First-principles data

Formula  Symmetry  Theory  Result
Sc3Ti3P2As3Sb  Cm, no. 8  PBEsol+DMFT  largest lasting moment of a d shell in the paramagnet 0.166 μB; largest instantaneous moment of a d shell 1.611 μB; mass enhancement of the quasiparticles 1.139
HfV2O4  Imma  PBEsol+DMFT  largest lasting moment of a d shell in the paramagnet 2.829 μB; largest instantaneous moment of a d shell 2.931 μB